With r²SCAN+SOC, we obtain for orthorhombic PdSnSb2 (space group Cmmm) a volume of the conventional unit cell (Z = 2) of 197.4 Å³. Calculations on galena (PbS) (space group Fm-3m) with r2SCAN yield a volume of the conventional unit cell of 213.3 Å³ and a number of formula units Z of 4. With r2SCAN, we obtain for trigonal Zr6N6Te2S (space group P-31m) a volume of the conventional unit cell (Z = 1) of 241.8 Å³ and a volume per atom of 16.12 Å³. With r²SCAN+rVV10, we obtain for monoclinic NiB36N36 (space group C2/m) a volume of the conventional unit cell of 1317 Å³, a number of formula units Z of 2 and a volume per atom of 9.020 Å³. With PET-OMat-S (machine-learned potential), we obtain for MoWSi2Ge2 (space group Cmmm) a volume of the conventional unit cell of 173.9 Å³ and a number of formula units Z of 2. With r2SCAN, we obtain for trigonal CaW5B18 (space group P3m1) a volume of the conventional unit cell (Z = 1) of 231.1 Å³. With r2SCAN, we obtain for NbMn2 (space group P63/mmc) a volume of the conventional unit cell of 176.2 Å³ and a number of atoms in the cell of 12. With PBE, we obtain for NaCl-type ZnS a volume of the conventional unit cell (Z = 4) of 132.3 Å³. Calculations on NaBiS2 (space group I41/amd) with PET-MAD-S 1.6 (machine-learned potential) yield a volume of the conventional unit cell (16 atoms) of 374.1 Å³. With r2SCAN, we obtain for cubic RuCuGaAl (space group F-43m) a volume of the conventional unit cell (Z = 4) of 211.2 Å³ and a volume per atom of 13.20 Å³. Calculations on tetragonal Ni2C (space group I4/mcm) with r2SCAN yield a volume of the conventional unit cell (Z = 4) of 103.8 Å³. With PBEsol, we obtain for cubic V3W (space group Fm-3m) a volume of the conventional unit cell (16 atoms) of 217.8 Å³. With r2SCAN, we obtain for DyTl3 (space group Pm-3m) a volume of the conventional unit cell of 105.1 Å³, a number of atoms in the cell of 4 and a volume per atom of 26.27 Å³. With PBEsol, we obtain for cubic Nb2CrMn (space group Fm-3m) a volume of the conventional unit cell (Z = 4) of 225.7 Å³. With HSE06, we obtain for monoclinic Mg2ZnN2 (space group C2/m) a volume of the conventional unit cell (Z = 4) of 238.8 Å³. With r2SCAN, we obtain for tetragonal ScNi2Ge2 (space group I4/mmm) a volume of the conventional unit cell (10 atoms) of 148.8 Å³. Calculations on rhombohedral Eu6SeO12 (space group R-3) with r2SCAN yield a volume of the conventional unit cell (hexagonal axes) of 796.9 Å³, a number of formula units Z of 3 and a volume per atom of 13.98 Å³. Calculations on Ti4Fe (space group I4/m) with PET-OMat-S (machine-learned potential) yield a volume of the conventional unit cell of 154.6 Å³ and a number of formula units Z of 2. Calculations on orthorhombic ZrTi2N (space group Cmmm) with PET-OMAD-S (machine-learned potential) yield a volume of the conventional unit cell (8 atoms) of 116.8 Å³. Calculations on tetragonal Pd5Te4 (space group P4/mmm) with r²SCAN+rVV10 yield a volume of the conventional unit cell of 216.5 Å³, a number of atoms in the cell of 9 and a volume per atom of 24.05 Å³. With PET-OMat-S (machine-learned potential), we obtain for monoclinic Nb3AsP2 (space group C2) a volume of the conventional unit cell of 401.7 Å³ and a number of atoms in the cell of 24. With r2SCAN, we obtain for Ba4N2HI (space group R-3m) a volume of the conventional unit cell (hexagonal axes) of 669.7 Å³, a number of formula units Z of 3 and a volume per atom of 27.91 Å³. With PBE+D3, we obtain for BaSn (space group Cmcm) a volume of the conventional unit cell (8 atoms) of 313.5 Å³. Calculations on Sr4Ir (space group I41/amd) with r2SCAN yield a volume of the conventional unit cell (20 atoms) of 824.8 Å³ and a volume per atom of 41.24 Å³. Calculations on Sr2Ca2Sb2Te (space group I4/mmm) with r2SCAN yield a volume of the conventional unit cell (14 atoms) of 546.1 Å³. With r2SCAN, we obtain for trigonal La2SeS2 (space group P-3m1) a volume of the conventional unit cell (5 atoms) of 141.1 Å³. Calculations on triclinic HfSn(PO4)2 (space group P1) with PBE yield a volume of the conventional unit cell (Z = 1) of 189.2 Å³. With r2SCAN, we obtain for monoclinic TiNbSbO6 (space group P21/c) a volume of the conventional unit cell of 443.9 Å³ and a number of atoms in the cell of 36. Calculations on orthorhombic InB2Sb3 (space group Imm2) with r2SCAN yield a volume of the conventional unit cell of 274.3 Å³ and a number of atoms in the cell of 12. Calculations on monoclinic BeZn2Te3 (space group Cc) with HSE06 yield a volume of the conventional unit cell of 637.6 Å³, a number of formula units Z of 4 and a volume per atom of 26.56 Å³. Calculations on diaoyudaoite (NaAl11O17) with BEEF-vdW yield a volume of the conventional unit cell (Z = 2) of 632.2 Å³ and a volume per atom of 10.90 Å³. Calculations on tetragonal Ag4CuSi (space group P4/mmm) with r²SCAN+SOC yield a volume of the conventional unit cell of 107.8 Å³ and a number of atoms in the cell of 6.